Simulation summary

rhombohedral NaLiNb2O6 [R3, #146] / DFT (PBE) / volume of the unit cell (hexagonal axes) 358.4 Å³ / number of formula units Z 3